{"formula": "Rh2GeS5", "sg": "C2/c", "xc": "r²SCAN+rVV10", "unit cell volume [Å³]": 1151, "number of atoms in the cell": 64}
{"formula": "hexagonal Mg₄ScAlO₇", "sg": "P6₃/mmc", "xc": "DFT-PBEsol", "unit cell volume (Z = 2) [Å³]": 293.5}
{"formula": "rhombohedral LiVC₂O₆", "sg": "R3̄", "xc": "DFT-PBEsol", "unit cell volume (hexagonal axes) [Å³]": 273.8, "number of formula units Z": 3}
{"formula": "CsAg", "sg": "Pm-3m", "xc": "DFT-PBE", "unit cell volume (2 atoms) [Å³]": 93.06, "volume per atom [Å³]": 46.53}
{"formula": "orthorhombic V₃Cr", "sg": "Immm", "xc": "DFT-PBEsol", "unit cell volume [Å³]": 99.41, "number of atoms in the cell": 8}
{"formula": "orthorhombic CuVOSe", "sg": "Pmm2", "xc": "DFT-PBEsol", "unit cell volume [Å³]": 57.71, "number of atoms in the cell": 4}
{"formula": "rhombohedral HfHgSe₂", "sg": "R3̄m", "xc": "optB88-vdW", "unit cell volume (hexagonal axes) [Å³]": 364.9, "number of formula units Z": 3, "volume per atom [Å³]": 30.41}
{"formula": "hexagonal Ti₂CdB₂", "sg": "P6₃/mmc", "xc": "DFT (r2SCAN)", "unit cell volume [Å³]": 128.3, "number of atoms in the cell": 10}
{"formula": "rhombohedral Sc₄MgRhCu₂", "sg": "R3̄m", "xc": "DFT (r2SCAN)", "unit cell volume (hexagonal axes) [Å³]": 437.5, "number of atoms in the cell": 24}
{"formula": "TiNb4Al", "sg": "P21/m", "xc": "DFT (r2SCAN)", "unit cell volume (12 atoms) [Å³]": 209.8}
{"formula": "chalcopyrite LiGaTe2", "sg": "I-42d", "xc": "LAK", "unit cell volume (16 atoms) [Å³]": 508.3, "volume per atom [Å³]": 31.77}
{"formula": "tetragonal CuMg₇O₈", "sg": "P4/mmm", "xc": "r²SCAN+U", "unit cell volume (Z = 1) [Å³]": 148.8}
{"formula": "cubic HgReO₃", "sg": "Pn3̄", "xc": "r²SCAN+rVV10", "unit cell volume [Å³]": 830.4, "number of atoms in the cell": 60}
{"formula": "BaAl2Sn2", "sg": "P4/nmm", "xc": "PET-OMAD-S (machine-learned potential)", "unit cell volume (10 atoms) [Å³]": 266.4}
{"formula": "trigonal WAsS₂", "sg": "P3", "xc": "r²SCAN+rVV10", "unit cell volume (48 atoms) [Å³]": 1005}
{"formula": "trigonal InAl₃Bi₄", "sg": "P3m1", "xc": "SevenNet-l3i5 (machine-learned potential)", "unit cell volume [Å³]": 281.9, "number of formula units Z": 1}
{"formula": "tetragonal LiRuAl₂", "sg": "P4/mmm", "xc": "DFT (r2SCAN)", "unit cell volume (Z = 1) [Å³]": 55.76, "volume per atom [Å³]": 13.94}
{"formula": "tetragonal ZnF₂ (zinc(II) fluoride)", "sg": "P4₂/nmc", "xc": "rev-vdW-DF2", "unit cell volume (6 atoms) [Å³]": 69.30}
{"formula": "CoF4", "sg": "P21/c", "xc": "r²SCANh", "unit cell volume [Å³]": 122.3, "number of atoms in the cell": 10}
{"formula": "orthorhombic TlMnAlF₆", "sg": "Imma", "xc": "r²SCAN+U", "unit cell volume (Z = 4) [Å³]": 524.9}
{"formula": "orthorhombic AuBi₈Sb", "sg": "C222", "xc": "DFT-PBE", "unit cell volume (Z = 2) [Å³]": 647.4}
{"formula": "tetragonal InGaN₂", "sg": "P4̄m2", "xc": "DFT-PBEsol", "unit cell volume [Å³]": 53.12, "number of formula units Z": 1}
{"formula": "tetragonal RhCoP", "sg": "P4/nmm", "xc": "DFT (r2SCAN)", "unit cell volume [Å³]": 70.50, "number of atoms in the cell": 6}
{"formula": "hexagonal ZrV₂", "sg": "P6/mmm", "xc": "DFT (LDA)", "unit cell volume [Å³]": 47.27, "number of formula units Z": 1}